When PrVO4 [I41/amd] (ion: H, by: interstitial, directions: 3) is calculated with r2SCAN (on a learned potential's structures, which DFT didn't relax again where its forces were small, with any size correction from that potential's own relaxations), the 3D migration barrier of interstitial H is 0.52 eV.